First-principles data

r2SCAN run on LuZrGe in P4/nmm, tetragonal finished: net spin moment = 0.00 Bohr magnetons per atom
r2SCAN run on TiTaB4 in Immm finished: volume per atom = 8.8 Å³/atom
r²SCAN+rVV10 run on 3R-molybdenum(IV) selenide, free-standing 2D crystal, 4 monolayers finished: energy of cleavage = 0.37 J/m^2
LDA (VWN)+U run on CdNiO2 in R-3m, rhombohedral, +2.4% (0001) biaxial strain finished: net spin moment = 0.00 Bohr magnetons per atom
r2SCAN run on BeB2S4 in P4_2/m, tetragonal finished: net spin moment = 0.00 Bohr magnetons per atom
r²SCAN+rVV10 run on CrSCl in Pmma finished: largest atomic magnetic moment = 2.60 Bohr magnetons, saturation magnetisation μ_0M_s = 0.00 T, energy advantage of parallel spin alignment over the best alternative arrangement = -136 meV per magnetic atom
PET-OMAD, quasi-harmonic to first order (on a structure that the potential relaxed and DFT didn't) run on KBa2SbO in P4/mmm, tetragonal finished: MLIP-predicted CLTE at room temperature, averaged over the three axes = 34.4 ppm/K, axial thermal expansivity along a at room temperature using a machine-learned force field = 19.4 ppm/K, αb (300 K, MLIP) = 19.4 ppm/K, axial thermal expansivity (1/c)(dc/dT) at room temperature from an ML potential = 64.5 ppm/K
LDA run on ordered In0.8Ga0.2P in Cm, monoclinic, neutral point defect V(P) (site 1 of 5), supercell of 30 atoms (remark: doubtful) finished: net spin magnetization integrated over the cell = 0.008 Bohr magnetons, maximum site-projected spin moment = 0.002 Bohr magnetons
r²SCAN+rVV10 run on L11 PtCu finished: volume per atom = 13.4 Å³/atom
r2SCAN run on SrNbN2 in R-3m, rhombohedral finished: volume per atom = 13.3 Å³/atom
PBE run on ZnHgSeTe in R3m, rhombohedral, lattice parameters set to CdHgSeTe values finished: computed VBM–CBM gap = 0.00 eV
r2SCAN run on Ho3WN4 in Pm-3m, cubic finished: volume per atom = 13.1 Å³/atom